Calculated properties

Q: What does DFT (r2SCAN) give for Ca10As6O27C in P1?
A: The energy above the convex hull is 0.0 meV atom⁻¹, the energy of cohesion is 5.29 eV per atom and the crystallographic density Dx is 3.69 g/cm3.

Q: What does DFT-PBEsol give for the (11-20) CoFe6 surface in R-3 (15.7-Å-thick slab)?
A: The average nearest-neighbor distance is 2.390 Å, the film thickness t from the outermost nuclear positions is 14.74 Å and the minimum nearest-neighbour distance is 2.305 Å.